First-principles data

## Au₂Ni₃Sn₂ (R3̄m)
DFT (LDA) results
conventional cell volume (hexagonal axes): 317.2 Å³
number of atoms in the cell: 21

## ClGaO₃Sr₂ (P4/nmm)
DFT (r2SCAN) results
conventional cell volume: 219.1 Å³
number of atoms in the cell: 14